Simulation summary

When Hf₂O [Pnnm] is calculated with DFT (r2SCAN), the DOS at EF is 0.25 per eV per atom.

We ran DFT (r2SCAN) on Y₂IrSi [Amm2] and found that its DOS at EF is 0.57 per eV per atom.

We ran DFT (r2SCAN) on La₂CdSi₂ [P4/mbm] and found that its DOS at EF is 0.42 per eV per atom.

We ran DFT (r2SCAN) on ZrPdPtIn [F-43m] and found that its DOS at EF is 0.58 per eV per atom.

When Sr₂Pt₆AlP [R-3m] is calculated with DFT (r2SCAN), the DOS at EF is 0.35 per eV per atom.

When MgGa₈Al₂ [P-1] is calculated with DFT (r2SCAN), the DOS at EF is 0.35 per eV per atom.

We ran r2SCAN+U+rVV10 on FeAmI₆ [C2/m] and found that its DOS at EF is 0.51 per eV per atom.

We ran DFT (r2SCAN) on NaTl₂Rh₃O₈ [R3m] and found that its DOS at EF is 0.088 per eV per atom.

We ran r2SCAN+rVV10 on Y3Te4 [C2/m] and found that its DOS at EF is 0.31 per eV per atom.

When ordered NiRhAs₀.₅P₀.₅ [P4mm] is calculated with DFT (r2SCAN), the DOS at EF is 0.13 per eV per atom.

We ran DFT (r2SCAN) on La₆SnGe₂ [Immm] and found that its DOS at EF is 0.73 per eV per atom.

When V₁₂RhGe₃ [Pmmm] is calculated with DFT (r2SCAN), the DOS at EF is 0.99 per eV per atom.

We ran DFT (r2SCAN) on Cu₁₃P₂ [P-1] and found that its DOS at EF is 0.23 per eV per atom.

We ran DFT (r2SCAN) on VGaAsO [P4/nmm] and found that its DOS at EF is 0.23 per eV per atom.

When Ca₄Ni₂Zn₃ [C2/m] is calculated with DFT (r2SCAN), the DOS at EF is 0.51 per eV per atom.

We ran DFT (r2SCAN) on Ca2Au12Zn5 [R-3m] and found that its DOS at EF is 0.32 per eV per atom.